crystal & symmetry & method & result \\
\hline
CuGaO2 & P4mm & PBE+D3(BJ) & volume of the unit cell 48.48 Å³; number of atoms in the cell 4; volume per atom 12.12 Å³ \\
Mg-Cd-Zn-Sn compound Mg$_{5}$CdZn$_{4}$Sn$_{2}$ & I4/mmm & HISS & volume of the unit cell 477.7 Å³; number of formula units Z 2 \\
V3Ru2 & C2/m & MACE-MPA-0 (machine-learned potential) & cell volume V (Z = 2) 135.0 Å³; volume per atom 13.50 Å³ \\
Cs$_{6}$OBr$_{4}$ & R$\bar{3}$c & PBE & unit cell volume (hexagonal axes, 66 atoms) 3012 Å³; volume per atom 45.64 Å³ \\
ordered Hf$_{0.75}$Zr$_{0.25}$Se$_{2}$ & P$\bar{3}$m1 & MACE-MPA-0+D3(BJ) (machine-learned potential) & conventional cell volume (12 atoms) 288.6 Å³ \\
B2 AgZn & - & PBEsol & conventional cell volume (Z = 1) 30.07 Å³ \\
Fe$_{4}$PdP (iron palladium phosphide) & P$\bar{3}$m1 & r2SCAN & conventional cell volume 73.44 Å³; number of atoms in the cell 6 \\
Sc-Ir-Al compound ScIrAl$_{2}$ & Cmcm & SevenNet-0 (machine-learned potential) & cell volume (Z = 4) 275.0 Å³ \\
CrMoN2 & Pmm2 & PBEsol & volume of the unit cell 35.69 Å³; number of atoms in the cell 4 \\
KInBa2Br6 & R3 & r2SCAN & unit cell volume (hexagonal axes) 1278 Å³; number of atoms in the cell 30 \\
Ca$_{3}$SeTe$_{2}$ & Immm & PET-MAD-S 1.6 (machine-learned potential) & unit cell volume 364.7 Å³; number of atoms in the cell 12 \\
Ir-Cu-Pt-Al compound Ir$_{2}$CuPtAl$_{4}$ & C222 & HISS & conventional cell volume 217.1 Å³; number of formula units Z 2 \\
SrLa$_{3}$O$_{4}$Se$_{3}$ & Amm2 & r2SCAN & unit cell volume (Z = 2) 476.1 Å³ \\
Ti3Te5Se & P31m & HSE06+D3(BJ) & cell volume (9 atoms) 214.8 Å³ \\
La-Pt-Au compound LaPtAu$_{3}$ & Imm2 & PET-MAD-S 1.6 (machine-learned potential) & unit-cell volume (10 atoms) 210.2 Å³ \\
V-Ru compound V$_{3}$Ru & Pm$\bar{3}$n & LDA & volume of the unit cell 102.3 Å³; number of atoms in the cell 8 \\